Computed values

When rhombohedral ZrHSI in No. 160 is calculated with r2SCAN+rVV10, the convex hull distance ΔE_hull is 0.0 meV/atom, the cohesive energy is 4.42 eV per atom, the density ρ is 5.28 g/cc and the energy of formation including the spin-orbit interaction is -1.203 eV per atom.
We ran r²SCAN on tetragonal V3W5 in No. 123 and found that its bulk modulus B_0 is 274 GPa.
When rhombohedral BiCuO2 in No. 166 is calculated with r²SCAN, the basal-plane hole effective mass is 2.4 m_e and the m*_h,∥c is 0.78 m_e.
When monoclinic gadolinium hafnate in No. 12 is calculated with HSE06, the calculated bandgap energy is 5.72 eV.